compound, symmetry, system, functional, result
ordered In0.5Ga0.5N, "I-42d, No. 122", at T = 300 K, r²SCAN, lattice thermal conductivity κL 63 W m⁻¹ K⁻¹; isotopically pure lattice thermal conductivity 66 W m⁻¹ K⁻¹; lattice thermal conductivity κL for 100 nm grains 22 W m⁻¹ K⁻¹; phonon thermal diffusivity 27 mm²/s; isochoric heat capacity Cv 2.31 MJ/(m³ K); heat-capacity-weighted phonon–phonon linewidth in per cent of frequency 0.26
ordoñezite (ZnSb2O6), -, at T = 600 K, r²SCAN, lattice thermal conductivity κL 8.8 W m⁻¹ K⁻¹; isotopically pure lattice thermal conductivity 8.9 W m⁻¹ K⁻¹; lattice thermal conductivity κL for 100 nm grains 6.2 W m⁻¹ K⁻¹; phonon thermal diffusivity 2.6 mm²/s; isochoric heat capacity Cv 3.35 MJ/(m³ K); heat-capacity-weighted phonon–phonon linewidth in per cent of frequency 2.5
magnesium zinc beryllium oxide MgZn2BeO4, "I-42m, No. 121", at T = 600 K, r²SCAN, lattice thermal conductivity κL 12 W m⁻¹ K⁻¹; isotopically pure lattice thermal conductivity 13 W m⁻¹ K⁻¹; lattice thermal conductivity κL for 100 nm grains 8.6 W m⁻¹ K⁻¹; phonon thermal diffusivity 3.4 mm²/s; isochoric heat capacity Cv 3.65 MJ/(m³ K); heat-capacity-weighted phonon–phonon linewidth in per cent of frequency 1.9
potassium cadmium oxide K6CdO4, "P63mc, No. 186", at T = 300 K, r²SCAN, a-axis phonon thermal conductivity κph 1.5 W m⁻¹ K⁻¹; b-direction phonon thermal conductivity kph 1.5 W m⁻¹ K⁻¹; c-axis lattice thermal conductivity 1.8 W m⁻¹ K⁻¹